Calculated properties

As2Se3 (space group C2/m)
functional: r2SCAN+rVV10
unit cell volume (Z = 4): 483.6 Å³
volume per atom: 24.18 Å³

TaCo6Ge6 (space group P6/mmm)
functional: r2SCAN
unit cell volume: 164.3 Å³
number of atoms in the cell: 13
volume per atom: 12.64 Å³

IrHf2Mg (space group Fm-3m)
functional: optB88-vdW
unit cell volume (Z = 4): 299.9 Å³

RbAuI3 (space group C2/m)
functional: PBE+D3
unit cell volume (Z = 4): 791.2 Å³
volume per atom: 39.56 Å³

anhydrite (CaSO4)
functional: PBEsol
unit cell volume (Z = 4): 303.4 Å³

MgP4Te (space group P2_1)
functional: r2SCAN+rVV10
unit cell volume (Z = 10): 1503 Å³

Zn2FeV (space group I4/mmm)
functional: r2SCAN
unit cell volume (Z = 4): 210.7 Å³

Eu3Ga2O7 (space group I4/mmm)
functional: r2SCAN
unit cell volume (Z = 2): 290.2 Å³

PbGe3O8 (space group Immm)
functional: SevenNet-l3i5 (machine-learned potential)
unit cell volume (24 atoms): 263.0 Å³

HgCuNa (space group P-6m2)
functional: SevenNet-0 (machine-learned potential)
unit cell volume (3 atoms): 64.08 Å³
volume per atom: 21.36 Å³

Pd2NiMg3 (space group P4/mmm)
functional: r2SCAN+rVV10
unit cell volume: 89.20 Å³
number of formula units Z: 1

V (space group Fm-3m)
functional: SCAN
unit cell volume (4 atoms): 54.55 Å³
volume per atom: 13.64 Å³

NaSi3BO8 (space group P-1)
functional: r2SCAN
unit cell volume (26 atoms): 294.1 Å³

NaInO (space group P4/mmm)
functional: MACE-MPA-0 (machine-learned potential)
unit cell volume (Z = 1): 50.21 Å³

B2AsP (space group P-4m2)
functional: HSE06
unit cell volume (4 atoms): 50.16 Å³

SnPdNiAg (space group Amm2)
functional: vdW-DF-cx
unit cell volume (Z = 4): 253.4 Å³

Sn4S2SeTe (space group P4mm)
functional: LDA
unit cell volume: 207.4 Å³
number of formula units Z: 1
volume per atom: 25.92 Å³

Mo2SeTe3 (space group P3m1)
functional: rVV10
unit cell volume: 151.1 Å³
number of formula units Z: 1

rhombohedral Bi2Se3 (space group R-3m)
functional: LDA
unit cell volume (hexagonal axes, 15 atoms): 409.0 Å³

AlB2-type LuB2 (space group P6/mmm)
functional: r2SCAN
unit cell volume: 33.57 Å³
number of formula units Z: 1

ThB6 (space group Pm-3m)
functional: r2SCAN
unit cell volume (7 atoms): 69.34 Å³
volume per atom: 9.906 Å³

Sn2Ti3Zr3Ge (space group P-62m)
functional: PET-OMat-S (machine-learned potential)
unit cell volume: 181.4 Å³
number of formula units Z: 1
volume per atom: 20.16 Å³

Al5Co4Ir (space group P4/mmm)
functional: vdW-DF3-opt1
unit cell volume (10 atoms): 117.3 Å³

Sn2ZrS3Se3 (space group Cm)
functional: MACE-MPA-0+D3(BJ) (machine-learned potential)
unit cell volume (18 atoms): 422.4 Å³